First-principles data

1. Fe2CaPbO6 (P4/mmm): SevenNet-l3i5 (machine-learned potential) unit cell volume (10 atoms) 117.4 Å³
2. Rb3NaCr2Br9 (P-3m1): r2SCAN+U+rVV10 unit cell volume (Z = 1) 447.1 Å³
3. LiMoS2 (P-1): r2SCAN+rVV10 cell volume V 243.7 Å³, number of atoms in the cell 16
4. ZnB6N6 (P-62m): r2SCANh unit cell volume 893.1 Å³, number of formula units Z 6, volume per atom 11.45 Å³